{"compound": "α-Al2O3", "space_group": "R-3c", "system": "Hf on Al's site next to Zn on Al's site", "method": "DFT-HSE06", "pairing energy for p-type limit, EF = Ev (positive means attraction) [eV]": -0.21, "pairing energy for EF = Ev + Eg/2 (positive means attraction) [eV]": 0.77, "pairing energy for neutral defects (positive means attraction) [eV]": 6.52}
{"compound": "Ba3TiO5", "space_group": "P4/ncc, No. 130", "method": "r²SCAN+U", "net magnetic moment μ [μB/atom]": 0.00}
{"compound": "Rb3K3CrBr8", "space_group": "C2/m, No. 12", "method": "r²SCAN+U+rVV10", "minimum Cr–Br interatomic distance [Å]": 2.60, "minimum K–Br interatomic distance [Å]": 3.23, "minimum Rb–Br interatomic distance [Å]": 3.35}
{"compound": "film of hexagonal NbN(10-10) on rhombohedral TlBiTe2(10-14)", "method": "r²SCAN+rVV10", "minimum atom–atom distance between film and substrate [Å]": 2.82, "interface dipole Δ [eV]": 0.84}
{"compound": "film of antiperovskite Ti3InN(110) on tetragonal CuGaSe2(101)", "method": "r²SCAN+rVV10", "minimum atom–atom distance between film and substrate [Å]": 2.52, "interface dipole Δ [eV]": -1.13}
{"compound": "Ge2VO6", "space_group": "P21/c", "method": "r²SCAN+U", "ΔEf [eV per atom]": -2.01}
{"compound": "NiAgAu2", "space_group": "P4/mmm, No. 123", "method": "DFT-r2SCAN", "real permittivity ε′ at 633 nm": -10, "Im(ε) at 633 nm": 17}
{"compound": "BaLa2MnS5", "space_group": "I4/mcm", "system": "(101) surface, ending in La over S, from the bulk band edges", "method": "DFT-HSE06", "surface IP [eV]": 4.60}